Calculated properties

C$_4$TaTi$_3$ in Pm-3m was studied in HSE03, where its calculated energy gap equals 0.00 eV. Within BEEF-vdW, SSe$_7$Sn$_4$ in P3m1 is found to have a calculated energy gap of 0.62 eV.